DFT results

BiY6Sb3Te2 (space group C2/m), 121Sb Mössbauer spectroscopy | r²SCAN+rVV10 | mean isomer shift against InSb 1.66 mm/s
SnPtLuLi (space group F-43m) | SG4 | lowest optical phonon at the zone centre (negative if imaginary) 126.8 cm⁻¹ | mean electronic relative permittivity 18.84 | long-wavelength refractive index (mean over directions) 4.341 | birefringence (extraordinary less ordinary index) 0.000
NiRuMo2 (space group P4/mmm) | r2SCAN meta-GGA | elastic constant C13 207.9 GPa | elastic constant C33 426.6 GPa | elastic constant C44 164.2 GPa | Poisson's ratio (Hill average) 0.306 | longitudinal speed of sound in a polycrystal 6.481 km/s | transverse speed of sound in a polycrystal 3.429 km/s
SnNiHo (space group P-62m) | r2SCAN meta-GGA | states at Fermi level with spin-orbit coupling 0.35 per eV per atom
Al7RhLa2 (space group P-4m2) | r2SCAN meta-GGA | volume 20.4 Å³ per atom
PuNa2SbSe4 (space group P2/m) | r²SCAN+rVV10 | electron mass (along b) 6.2 m_e | electron mass (at 9° from a) 6.8 m_e | electron mass (at 9° from the normal to the ab plane) 31 m_e
AgMoHf2 (space group P4/mmm) | r2SCAN meta-GGA | permittivity at 633 nm (ε1) 1.1 | permittivity at 633 nm (ε2) 17
C26H18F8N4O8 (space group P-1) | r²SCAN+rVV10 | mean Bader basin volume (C) 8.2 Å³ | mean Bader basin volume (H) 4.8 Å³ | mean Bader basin volume (O) 16.8 Å³ | mean Bader basin volume (N) 12.0 Å³ | mean Bader basin volume (F) 14.4 Å³
In4GaP4Sb (space group Imm2) | DFT (PBEsol) | shear modulus (Hill average) 29.63 GPa | Young's modulus (Hill average) 76.78 GPa | Poisson's ratio (Hill average) 0.295 | Vickers hardness (empirical estimate) 4.475 GPa | longitudinal speed of sound in a polycrystal 4.533 km/s | transverse speed of sound in a polycrystal 2.442 km/s
Ba2TiSi2O8 (space group P4bm), interstitial O | r²SCAN with HSE06 band edges | zero phonon line (electron capture at charge +2) 3.91 eV | relaxation energy (electron capture at charge +2) 1.50 eV | mean phonon energy (electron capture at charge +2) 103 meV | emission peak if radiative (electron capture at charge +2) 2.41 eV | emission width at 300 K (electron capture at charge +2) 0.94 eV
Zn4CuPd (space group C2/m) | r2SCAN meta-GGA | volume 13.5 Å³ per atom
AuNi2Pd9 (space group P4/mmm), under 3 GPa pressure | DFT (PBEsol) | net magnetic moment 0.27 μB per atom
GaSiO3 (space group P-31m), at T = 600 K | r2SCAN meta-GGA | median free path (heat carriers) 100 nm | median speed (heat carriers) 4.4 km/s | median lifetime (heat carriers) 19 ps
Pd5Cu3 (space group Fmmm) | r2SCAN meta-GGA | plasma frequency 4.86 eV | rms Fermi velocity 4.10 ×10⁵ m/s | resistivity times mean free path 10.4 ×10⁻¹⁶ Ω m² | lowest plasma frequency 4.00 eV | highest plasma frequency 5.34 eV | resistivity times mean free path along best axis 8.91 ×10⁻¹⁶ Ω m²
GaIn2CeBr6 (space group P21/c) | r²SCAN+U | field gradient Vzz (In) 1.92 ×10²¹ V/m² | field gradient's asymmetry (In) 0.04 | quadrupole coupling size (In) 35.9 MHz | highest NQR line (In) 5.99 MHz | field gradient Vzz (Ga) 0.85 ×10²¹ V/m² | field gradient's asymmetry (Ga) 0.39
Zn2TlKF6 (space group Fm-3m) | DFT (PBEsol) | static dielectric constant 15.2
AlRbP2S7 (space group C2) | r²SCAN+rVV10 shifted to the HSE06 gap | refractive index at 589 nm (nearly perpendicular to the ab plane) 2.19 | refractive index at 589 nm (along b) 2.30 | refractive index at 589 nm (at 4° from a) 2.37
InAs/AlSb on AlSb(001) | HSE06 with spin–orbit coupling | electron barrier from the first layer into the second 1.473 eV | hole barrier from the first layer into the second -0.105 eV | calculated first layer's gap 0.175 eV | calculated second layer's gap 1.543 eV [measured: the interface of AlSb with InAs: conduction band offset 1.36 eV (in size, 298 K); the interface of InAs with AlSb: valence band offset 0.11 eV (AlSb's edge is the higher, 300 K)]
AlScZnMgSe5 (11-20) (space group R3m) | r²SCAN+rVV10 | surface ionization energy 4.74 eV
Cu4Pt4Mn (space group I4/mmm) | r2SCAN meta-GGA | states at Fermi level with spin-orbit coupling 0.54 per eV per atom | cohesive energy with spin-orbit coupling 4.61 eV/atom
Al2Au8V (space group Cm) | r2SCAN meta-GGA | net magnetic moment 0.00 μB per atom
Ag2SiP2 (space group I-42d) | r2SCAN meta-GGA | calculated band gap 0.36 eV
Sn3AuK (space group I4mm) | r2SCAN meta-GGA | interband ε2 (3 eV) 17 | interband ε2 (5 eV) 4.5
AlAuMgCa (space group Amm2) | r2SCAN meta-GGA | resistivity times mean free path along worst axis 23.7 ×10⁻¹⁶ Ω m²